crystal  space group  case  method  bandgap calculated with G0W0 [eV]
ordered Sr0.2Ca0.8O  No. 12  atoms: as cut  G0W0@r2SCAN  6.28